DFT results

According to r2SCAN, TiV2 (space group I4/mmm) has a unit cell volume (Z = 2) of 92.40 Å³.
According to PBEsol, AuPd2In (space group P-3m1, trigonal) has a unit cell volume of 66.89 Å³, a number of formula units Z of 1 and a volume per atom of 16.72 Å³.
At the LDA level, GeSi11 (space group C2, monoclinic) shows a unit cell volume (Z = 2) of 475.0 Å³.
At the PET-MAD-S 1.6 (machine-learned potential) level, KCaYF6 (space group P-6, hexagonal) shows a unit cell volume of 118.7 Å³ and a number of atoms in the cell of 9.
According to r2SCAN+rVV10, Al5Sb3Te3 (space group Pmm2) has a unit cell volume (11 atoms) of 336.7 Å³.
At the PBEsol level, MnSn2 (space group I4/mcm) shows a unit cell volume (12 atoms) of 224.8 Å³.
At the r2SCAN level, Ba4Sn2Bi5 (space group P2/m, monoclinic) shows a unit cell volume of 421.3 Å³, a number of formula units Z of 1 and a volume per atom of 38.30 Å³.
At the r2SCAN level, NaVWO6 (space group P3, trigonal) shows a unit cell volume of 112.1 Å³, a number of formula units Z of 1 and a volume per atom of 12.46 Å³.